{"compound": "Sr2Rh4Sn3Bi", "space_group": "No. 115", "method": "r2SCAN", "electrons per atom (filled shells, Rh 4d)": 8.6, "band centre from the Fermi level (filled shells, Rh 4d) [eV]": -2.35, "electrons per atom (filled shells, Sn 5s)": 1.5, "band centre from the Fermi level (filled shells, Sn 5s) [eV]": -7.84, "electrons per atom (filled shells, Sn 5p)": 2.8, "band centre from the Fermi level (filled shells, Sn 5p) [eV]": -3.04}
{"compound": "AgSeF6", "space_group": "No. 225", "method": "r2SCAN", "electrons per atom (filled shells, Ag 4d)": 9.6, "band centre from the Fermi level (filled shells, Ag 4d) [eV]": -1.97, "electrons per atom (filled shells, Se 4p)": 1.5, "band centre from the Fermi level (filled shells, Se 4p) [eV]": -8.16, "electrons per atom (filled shells, F 2p)": 5.4, "band centre from the Fermi level (filled shells, F 2p) [eV]": -4.63}
{"compound": "Pd7Pt2In3", "space_group": "Fmmm", "method": "r2SCAN", "electrons per atom (filled shells, In 5p)": 1.9, "band centre from the Fermi level (filled shells, In 5p) [eV]": -3.79}
{"compound": "Hf2NbTe2", "space_group": "No. 139", "method": "r2SCAN+rVV10", "electrons per atom (filled shells, Te 5p)": 4.3, "band centre from the Fermi level (filled shells, Te 5p) [eV]": -3.81}
{"compound": "BeGeN2", "space_group": "No. 33", "method": "r2SCAN", "electrons per atom (filled shells, Ge 4s)": 0.9, "band centre from the valence band top (filled shells, Ge 4s) [eV]": -9.11, "electrons per atom (filled shells, Ge 4p)": 1.2, "band centre from the valence band top (filled shells, Ge 4p) [eV]": -4.06, "electrons per atom (filled shells, N 2p)": 4.3, "band centre from the valence band top (filled shells, N 2p) [eV]": -3.11}
{"compound": "LiBaSbS3", "space_group": "No. 55", "method": "r2SCAN+rVV10", "electrons per atom (filled shells, Ba 5p)": 6.0, "band centre from the valence band top (filled shells, Ba 5p) [eV]": -11.96, "electrons per atom (filled shells, Sb 5s)": 1.7, "band centre from the valence band top (filled shells, Sb 5s) [eV]": -8.17, "electrons per atom (filled shells, Sb 5p)": 2.6, "electrons per atom (filled shells, S 3p)": 5.0}
{"compound": "La2S3", "space_group": "No. 62", "method": "r2SCAN+rVV10", "electrons per atom (filled shells, La 5d)": 1.8, "electrons per atom (filled shells, La 4f)": 0.2, "band centre from the valence band top (filled shells, La 4f) [eV]": -1.42, "electrons per atom (filled shells, S 3p)": 4.7, "band centre from the valence band top (filled shells, S 3p) [eV]": -1.88}
{"compound": "CuAl5Se8", "space_group": "No. 111", "method": "r2SCAN", "electrons per atom (filled shells, Cu 3d)": 9.8, "band centre from the valence band top (filled shells, Cu 3d) [eV]": -1.24, "electrons per atom (filled shells, Al 3p)": 1.6, "electrons per atom (filled shells, Se 4p)": 4.6, "band centre from the valence band top (filled shells, Se 4p) [eV]": -3.53}